Compound & Space group & Case & experimental value & Functional & Remark & Result \\
\hline
MgS & R3m & - & MgS (NaCl type, Fm-3m): zone-centre LO phonon 430 cm⁻¹ & r²SCAN & - & maximum phonon frequency 435 1/cm; zone-center wavenumber ν_LO of the highest longitudinal mode 435 1/cm; mean phonon frequency 249 1/cm; Debye temp. (from avg. phonon frequency) 477 K; maximum phonon gap width Δω_max 19 1/cm; zero-point energy (ZPE) 46.3 meV atom⁻¹ \\
monoclinic SnGe4S2Te3 & Cm & neutral V_Te center (site 1 of 3), 30-atom cell & - & GGA-PBEsol & - & average displacement of first-nearest-neighbor atoms away from the defect site -0.384 Å; displacement d_max of the most displaced host atom 0.655 Å \\
cubic MnTi2O4 (1 0 0) surface & Fd-3m & - & - & r²SCAN & - & γ_surf 1.21 J m⁻² \\
hexagonal Mn4AuGaN2 & P-6m2 & - & - & r²SCAN & - & ω_p 2.73 eV; RMS Fermi velocity 2.97 ×10⁵ m/s; bulk resistivity × electron mean free path 22.5 ×10⁻¹⁶ Ω m²; lowest free-carrier plasma energy 1.38 eV; maximum Drude plasma frequency 3.19 eV; best-axis ρλ 17.0 ×10⁻¹⁶ Ω m² \\
NaAlSbH & R3m & - & - & GGA-PBEsol & doubtful; without LO-TO splitting & highest optical phonon frequency at Γ 1577 1/cm \\
monoclinic La4PAsBiSb & P2/m & - & - & HSE & - & calculated bandgap 0.00 eV \\
cubic indium germanate (In2Ge2O7) & Fd-3m & electron carriers & - & HSE06 + spin-orbit coupling & - & Seebeck coefficient at 300 K and a carrier concentration of 1e+18 cm⁻³ -311 uV/K; Seebeck coefficient at 300 K and a carrier concentration of 1e+19 cm⁻³ -133 uV/K; Seebeck coefficient at 300 K and a carrier concentration of 1e+20 cm⁻³ -35 uV/K \\
trigonal BaSn(AsO4)2 & P-3 & - & - & r2SCAN shifted to the HSE06 gap & - & n(0) 1.75; high-frequency relative permittivity 3.08; n(589 nm) 1.78; static electronic birefringence 0.014; birefringence value (Δn) at λ = 589 nm 0.015; Abbe number (ν_d) 48 \\
BiAsSe3 & P21/m & - & - & r2SCAN + spin-orbit coupling & The undoped crystal's own electrons and holes change the coefficient by 10 μV/K or more up to 10¹⁸ per cm³ at 300 K, up to 10¹⁹ at 600 K and up to 10²⁰ at 900 K, and the second set's often at heavier doping and lower temperature too. Those values hang on the gap, and on giving electrons and holes the same relaxation time. r2SCAN usually makes a gap too narrow. HSE06 gives these bands a gap of 0.30 eV & thermopower S at 300 K (undoped, direction of third-highest electrical conductivity) -24 uV/K; thermopower S at 600 K (undoped, direction of third-highest electrical conductivity) -87 uV/K; thermopower S at 900 K (undoped, direction of third-highest electrical conductivity) -45 uV/K \\
rhombohedral Sr6CaSn(BO3)6 (10-11) surface & R-3 & outermost layer O, subsurface B and, on the other side, outermost layer Sr, subsurface 2 O & - & r²SCAN & - & mean surface energy γ 1.04 J m⁻²; E_SS − E_V (filled surface states) 0.66 eV; energy of the lowest unoccupied surface state below the CBM 0.58 eV; mean tensile surface stress τ (in-plane average) 0.0 N/m \\
K3Co2F7 & C2 & - & - & r2SCAN+U and HSE06 & - & ω_LO,max 515 1/cm \\
rhombohedral ZrTi4N2 & R-3m & neutral Zr_Ti center (site 1 of 2), 28-atom cell & - & GGA-PBEsol & - & mean density of states in a window of roughly ±0.4 eV centred on E_F 0.875 states/eV per atom \\
monoclinic LaBiO4 & P21/c & - & - & r²SCAN & - & elastic constant C11 185 GPa; elastic constant C12 84.6 GPa; elastic constant C13 73.8 GPa; elastic constant C22 224 GPa; elastic constant C23 95.4 GPa; elastic constant C33 226 GPa \\
hexagonal Y3MnAlS7 & P63 & at 600 K & - & r²SCAN & - & single-grain lattice thermal conductivity κ_l (a axis, 100 nm grain) 0.83 W/m-K; single-grain lattice thermal conductivity κ_l (b axis, 100 nm grain) 0.83 W/m-K; c-axis lattice thermal conductivity of a single 100 nm grain 1.1 W/m-K \\
Sc4Te3Se & Cmmm & +2.4% uniaxial strain along [100], other dimensions held & - & r²SCAN & - & average distance from each atom to its closest neighbor 2.807 Å; smallest first-neighbour distance of scandium 2.670 Å; first-shell Sc bond distance (max.) 3.135 Å \\
SrWN3 & P1 & holes & - & HSE06 + spin-orbit coupling & - & peak thermoelectric power factor per relaxation time at 300 K 18 ×10¹⁰ W/(m K² s); peak thermoelectric power factor per relaxation time at 600 K 27 ×10¹⁰ W/(m K² s); peak thermoelectric power factor per relaxation time at 900 K 27 ×10¹⁰ W/(m K² s) \\